We ran MACE-MPA-0 (machine-learned potential) on trigonal BaZnS2O8 (No. 147) and found that its unit cell volume (12 atoms) is 170.0 Å³. When tetragonal ZrAgGa (No. 107) is calculated with HSE06, the volume of the unit cell is 109.6 Å³, the number of atoms in the cell is 6 and the volume per atom is 18.27 Å³. We ran r2SCAN+rVV10 on V2O5 (C2/m) and found that its unit-cell volume (Z = 2) is 172.8 Å³ and its volume per atom is 12.34 Å³. We ran AM05 on rocksalt barium oxide and found that its conventional cell volume (Z = 4) is 169.4 Å³ and its volume per atom is 21.17 Å³. We ran PBEsol on PtNiIrAl3 (P4mm) and found that its unit cell volume (Z = 1) is 78.93 Å³. We ran r2SCAN+rVV10 on rhombohedral Zn2Sc2O5 (No. 160) and found that its volume of the unit cell (hexagonal axes, Z = 3) is 327.2 Å³. When tetragonal BaPdInSi2 (No. 107) is calculated with SG4, the volume of the conventional unit cell is 216.4 Å³ and the number of atoms in the cell is 10. We ran r2SCAN on tetragonal Be2IrO4 (No. 122) and found that its unit cell volume is 884.5 Å³ and its number of formula units Z is 12. We ran HSE06 on Sn2Si3C3 (Pm) and found that its volume of the unit cell (8 atoms) is 119.5 Å³ and its volume per atom is 14.93 Å³. We ran HISS on cubic Ba2OsH6 (No. 225) and found that its unit cell volume (Z = 4) is 514.1 Å³. We ran PBE+D3(BJ) on orthorhombic As (arsenic) (No. 64) and found that its cell volume V is 173.9 Å³, its number of atoms in the cell is 8 and its volume per atom is 21.73 Å³. When cubic MnCoAl4O8 (No. 216) is calculated with PBEsol (remark: not the ground state), the volume of the conventional unit cell (Z = 4) is 539.2 Å³ and the volume per atom is 9.629 Å³.